## interface between Ga and In2AsP(001)
DFT-r2SCAN results
interface energy per unit area: 0.277 J/m2

## Cs2La2OSe3 in P3m1, #156
DFT-r2SCAN results
enthalpy of formation: -2.2 eV atom⁻¹

## BaSiF in R-3m, #166
DFT-r2SCAN results
calculated smallest direct gap: 0.25 eV

## Ni2B in I4/mcm, #140, biaxial ε_∥ = -2%, (001) plane
DFT-PBEsol results
lowest optical phonon frequency at Γ (imaginary shown as negative): 150.3 1/cm

## HfTi4Bi in C2/m, #12
DFT-r2SCAN results
hafnium 5d occupation number per atom: 3.2
centroid of the occupied Hf 5d PDOS (E_F = 0): -1.53 eV
titanium 3d occupation number per atom: 2.9
centroid of the occupied Ti 3d PDOS (E_F = 0): -1.25 eV
bismuth 6s occupation number per atom: 1.6
centroid of the occupied Bi 6s PDOS (E_F = 0): -11.98 eV

## Ti5Pd6Al in Immm, #71
DFT-r2SCAN results
enthalpy of formation: -0.6 eV atom⁻¹

## Ba4InPu3O12 in Im-3m
DFT-r2SCAN results
enthalpy of formation: -3.1 eV atom⁻¹

## MgZnSn2 in P4/mmm, #123
DFT-r2SCAN results
enthalpy of formation: 0.1 eV atom⁻¹